DFT results

GaInSc2O6 (No. 146), under biaxial strain of +1.5% in the (0001) plane, other dimensions fixed / MACE-MPA-0 (machine-learned potential) / strain energy 6.727 meV atom⁻¹ / half-trace of the in-plane stress tensor (compression negative) 5.887 GPa
gamma-magnesium orthogermanate, under biaxial strain of +2.25% in the (001) plane, other dimensions fixed / PET-MAD-S 1.6 (machine-learned potential) / strain energy 11.70 meV atom⁻¹ / half-trace of the in-plane stress tensor (compression negative) 7.878 GPa
Cd2CaP2 (No. 164), ε_biax = +2.4% in the (0001) plane / PET-OMAD-S (machine-learned potential) / strain energy 10.16 meV atom⁻¹ / half-trace of the in-plane stress tensor (compression negative) 3.041 GPa
wurtzite ZnS (P63mc), -0.75% biaxial strain in the (0001) plane / PBEsol / strain energy 1.336 meV atom⁻¹ / half-trace of the in-plane stress tensor (compression negative) -1.212 GPa
demicheleite-(I) (bismuth sulfoiodide) (No. 62), uniaxial strain ∥ [100]: -4.5%, transverse dimensions constant / PET-OMAD-S+D3(BJ) (machine-learned potential) / strain energy 10.89 meV atom⁻¹ / σ (uniaxial, tension positive) -3.122 GPa
AlBAs2 (No. 115), uniaxial strain ∥ [100]: +1%, transverse dimensions constant / MACE-MPA-0 (machine-learned potential) / strain energy 0.773 meV atom⁻¹ / σ (uniaxial, tension positive) 1.339 GPa
Sn3CGe2 (No. 119), uniaxial strain ∥ [110]: +4.5%, transverse dimensions constant / PET-OMAD-S (machine-learned potential) / strain energy 13.78 meV atom⁻¹ / σ (uniaxial, tension positive) 4.087 GPa
zinc oxide, ε_biax = +2.25% in the (0001) plane / PET-OMat-S+D3(BJ) (machine-learned potential) / strain energy 7.658 meV atom⁻¹ / half-trace of the in-plane stress tensor (compression negative) 4.399 GPa